We ran r2SCAN on LaGa4Al [Cmcm] and found that its density of states within about 0.4 eV of the Fermi level is 0.410 states/eV per atom.

We ran optPBE-vdW on WMo9 [#123] and found that its density of states within about 0.4 eV of the Fermi level is 0.653 states/eV per atom.

We ran r2SCAN-L on HfZr3Se6Te2 [P3m1] (at 1.5 GPa) and found that its density of states within about 0.4 eV of the Fermi level is 0.203 states/eV per atom.

When Sn(Si) (9-fold site) in LaPd6Si4 [#187] (1 out of 12) is calculated with PBEsol, the density of states within about 0.4 eV of the Fermi level is 0.446 states/eV per atom.

When HfSc3Ga4Sb4 [#107] is calculated with r2SCAN+rVV10, the density of states within about 0.4 eV of the Fermi level is 0.396 states/eV per atom.

When Fe4Co4PtNi [#99] is calculated with mBEEF, the density of states within about 0.4 eV of the Fermi level is 0.481 states/eV per atom, the spin polarisation near the Fermi level is -44.76 % and the largest spin moment on one atom is 2.999 μB.

When Sc substituting for Nb in 2H-NbS2 [P63/mmc] (25% Sc) is calculated with HSE06+D3(BJ), the density of states within about 0.4 eV of the Fermi level is 0.522 states/eV per atom.

We ran PBEsol on a neutral Sn-on-In antisite in SrAgIn2Sn [I4mm] (25-atom cell) and found that its density of states within about 0.4 eV of the Fermi level is 0.275 states/eV per atom.

We ran HSE12s on Co8Fe5RuNi2 [Fmm2] and found that its density of states within about 0.4 eV of the Fermi level is 0.276 states/eV per atom, its spin polarisation near the Fermi level is -41.27 % and its largest spin moment on one atom is 3.401 μB.

We ran r2SCAN on La4Au3Ag [Pm] and found that its density of states within about 0.4 eV of the Fermi level is 0.839 states/eV per atom.

When HfMoSn2S8 [#12] is calculated with vdW-DF3-opt2, the density of states within about 0.4 eV of the Fermi level is 0.456 states/eV per atom.

We ran PBEsol on CuNiAuIn2 [#8] and found that its density of states within about 0.4 eV of the Fermi level is 0.418 states/eV per atom and its highest zone-centre vibration of the computed cell is 240.0 cm⁻¹.

We ran PBEsol on Ni3HgAlGa [#47] ((001) biaxial strain, ε∥ = +1%, ε⊥ = 0) and found that its density of states within about 0.4 eV of the Fermi level is 0.489 states/eV per atom, its energy relative to the unstrained cell is 2.535 meV/atom and its mean in-plane stress, positive in tension is 3.301 GPa.

When WTeSe4 [P2/m] is calculated with r2SCAN+rVV10, the density of states within about 0.4 eV of the Fermi level is 0.436 states/eV per atom and the highest zone-centre vibration of the computed cell is 229.3 cm⁻¹.

When CuAuO2 [I4122] is calculated with PBEsol, the density of states within about 0.4 eV of the Fermi level is 0.474 states/eV per atom.

When Nb4AgPd [#65] is calculated with HSE06, the density of states within about 0.4 eV of the Fermi level is 0.525 states/eV per atom, the highest zone-centre vibration of the computed cell is 252.9 cm⁻¹ and the energy of mixing from Nb2Pd and Nb2Ag in the Fmmm structure is -1.975 meV/atom.

When H6MnO3F3 [#160] is calculated with r2SCAN, the density of states within about 0.4 eV of the Fermi level is 0.177 states/eV per atom, the spin polarisation near the Fermi level is 100 % and the largest spin moment on one atom is 3.776 μB.

When Ta3CoAu2Zn6 [#65] is calculated with r2SCAN (remark: not the ground state), the density of states within about 0.4 eV of the Fermi level is 0.383 states/eV per atom, the spin polarisation near the Fermi level is -6.76 %, the shear modulus (Hill average) is 62.08 GPa, the Young's modulus (Hill average) is 164.1 GPa, the largest spin moment on one atom is 1.755 μB and the Poisson's ratio (Hill average) is 0.321.

When As substituting for Si (site 4 of 4) in CoPd3Si4 [Pm] (1 in 16) is calculated with r2SCAN, the density of states within about 0.4 eV of the Fermi level is 0.275 states/eV per atom.

When ZrW2AlC2 [P63/mmc] is calculated with r2SCAN (remark: doubtful: the average over energy may be far from the value at the Fermi level itself, and can even change the other way), the density of states within about 0.4 eV of the Fermi level is 0.437 states/eV per atom.

When neutral V(Pd) in Rh2PdSb [#139] (supercell size: 32 atoms) is calculated with PBEsol, the density of states within about 0.4 eV of the Fermi level is 0.881 states/eV per atom.

We ran SCAN on WSb2 [#140] and found that its density of states within about 0.4 eV of the Fermi level is 0.607 states/eV per atom.

We ran mBEEF on VPtGa [#63] and found that its density of states within about 0.4 eV of the Fermi level is 0.569 states/eV per atom and its largest spin moment on one atom is 2.076 μB.

When neutral Zr(Pd) in ZrTi2PdO [#140] (supercell size: 30 atoms) is calculated with HSE06, the density of states within about 0.4 eV of the Fermi level is 0.640 states/eV per atom.